[r²SCAN] ZrNi6Al6 (space group Immm, orthorhombic): number of 4d electrons per zirconium atom in filled states = 3.3, Zr 4d-band center vs. EF (occupied states) = -2.47 eV, number of 3d electrons per nickel atom in filled states = 8.9, Ni 3d-band center vs. EF (occupied states) = -2.28 eV, number of 3p electrons per aluminum atom in filled states = 2.3, Al 3p-band center vs. EF (occupied states) = -3.90 eV
[r²SCAN+rVV10] C6H4KN3O3S (space group P212121, orthorhombic): number of 2p electrons per nitrogen atom in filled states = 3.0, barycentre of the filled part of the N 2p band referenced to the valence band edge Ev = -5.51 eV, number of 1s electrons per hydrogen atom in filled states = 0.7, barycentre of the filled part of the H 1s band referenced to the valence band edge Ev = -5.80 eV, number of 3p electrons per sulfur atom in filled states = 1.5, barycentre of the filled part of the S 3p band referenced to the valence band edge Ev = -6.50 eV
[r²SCAN] Bi3SnO7 (space group C2221, orthorhombic): number of 5p electrons per tin atom in filled states = 0.9, barycentre of the filled part of the Sn 5p band referenced to the valence band edge Ev = -4.39 eV, number of 2p electrons per oxygen atom in filled states = 5.0, barycentre of the filled part of the O 2p band referenced to the valence band edge Ev = -2.93 eV
[r²SCAN] Ni3VSe3S (space group R3m, rhombohedral): number of 3d electrons per nickel atom in filled states = 8.7, Ni 3d-band center vs. EF (occupied states) = -1.94 eV, number of 3d electrons per vanadium atom in filled states = 4.0, V 3d-band center vs. EF (occupied states) = -2.50 eV, number of 4p electrons per selenium atom in filled states = 4.5, Se 4p-band center vs. EF (occupied states) = -3.94 eV
[r²SCAN] Ca2ScAlS5 (space group Cmc21, orthorhombic): number of 3d electrons per scandium atom in filled states = 1.6, number of 3p electrons per aluminum atom in filled states = 1.7, number of 3p electrons per sulfur atom in filled states = 5.0, barycentre of the filled part of the S 3p band referenced to the valence band edge Ev = -1.94 eV
[r²SCAN+rVV10] C14H16FeN2O6 (space group P21/c, monoclinic): number of 2p electrons per nitrogen atom in filled states = 3.2, barycentre of the filled part of the N 2p band referenced to the valence band edge Ev = -6.03 eV, number of 1s electrons per hydrogen atom in filled states = 0.6, barycentre of the filled part of the H 1s band referenced to the valence band edge Ev = -7.88 eV, number of 3d electrons per iron atom in filled states = 6.1, barycentre of the filled part of the Fe 3d band referenced to the valence band edge Ev = -3.33 eV
[r²SCAN] LaPu2N4 (space group Cmc21, orthorhombic): number of 5f electrons per plutonium atom in filled states = 5.0, barycentre of the filled part of the Pu 5f band referenced to the valence band edge Ev = -1.29 eV, number of 2p electrons per nitrogen atom in filled states = 3.7, barycentre of the filled part of the N 2p band referenced to the valence band edge Ev = -2.57 eV
[r²SCAN] Li3Cu4Ga2 (space group P-3m1, trigonal): number of 3d electrons per copper atom in filled states = 9.8, Cu 3d-band center vs. EF (occupied states) = -3.16 eV, number of 4s electrons per gallium atom in filled states = 1.4, Ga 4s-band center vs. EF (occupied states) = -6.72 eV, number of 4p electrons per gallium atom in filled states = 3.0, Ga 4p-band center vs. EF (occupied states) = -2.95 eV
[r²SCAN] Ce5YN6 (space group C2/m, monoclinic): number of 5d electrons per cerium atom in filled states = 1.6, Ce 5d-band center vs. EF (occupied states) = -2.85 eV, number of 4f electrons per cerium atom in filled states = 1.0, Ce 4f-band center vs. EF (occupied states) = -1.00 eV, number of 4d electrons per yttrium atom in filled states = 1.4, Y 4d-band center vs. EF (occupied states) = -2.71 eV
[r²SCAN+rVV10] C8H8Br2O6 (space group P21/c, monoclinic): number of 4p electrons per bromine atom in filled states = 5.0, barycentre of the filled part of the Br 4p band referenced to the valence band edge Ev = -2.07 eV
[r²SCAN] Ba2Pd4AuSn3 (space group P-4m2, tetragonal): number of 5s electrons per tin atom in filled states = 1.6, Sn 5s-band center vs. EF (occupied states) = -7.40 eV, number of 5p electrons per tin atom in filled states = 2.9, Sn 5p-band center vs. EF (occupied states) = -2.58 eV
[r²SCAN+rVV10] TlAsBr4 (space group C2/c): number of 4p electrons per bromine atom in filled states = 5.3, barycentre of the filled part of the Br 4p band referenced to the valence band edge Ev = -2.02 eV
[r²SCAN+rVV10] C18H8S6 (space group P21/c, monoclinic): number of 2p electrons per carbon atom in filled states = 3.0, number of 1s electrons per hydrogen atom in filled states = 0.7, barycentre of the filled part of the H 1s band referenced to the valence band edge Ev = -7.14 eV, number of 3p electrons per sulfur atom in filled states = 3.9, barycentre of the filled part of the S 3p band referenced to the valence band edge Ev = -4.58 eV
[r²SCAN] CaSc2Au2 (space group P4/mbm): number of 3d electrons per scandium atom in filled states = 1.9, Sc 3d-band center vs. EF (occupied states) = -1.81 eV, number of 5d electrons per gold atom in filled states = 9.6, Au 5d-band center vs. EF (occupied states) = -5.08 eV
[r²SCAN] V9Te8 (space group P1): number of 3d electrons per vanadium atom in filled states = 3.9, barycentre of the filled part of the V 3d band referenced to the valence band edge Ev = -1.43 eV, number of 5s electrons per tellurium atom in filled states = 1.8, barycentre of the filled part of the Te 5s band referenced to the valence band edge Ev = -11.49 eV, number of 5p electrons per tellurium atom in filled states = 4.5, barycentre of the filled part of the Te 5p band referenced to the valence band edge Ev = -3.15 eV
[r²SCAN] Zr2Ru (space group I4/mmm, tetragonal): number of 4d electrons per zirconium atom in filled states = 3.0, Zr 4d-band center vs. EF (occupied states) = -1.81 eV, number of 4d electrons per ruthenium atom in filled states = 7.4, Ru 4d-band center vs. EF (occupied states) = -2.54 eV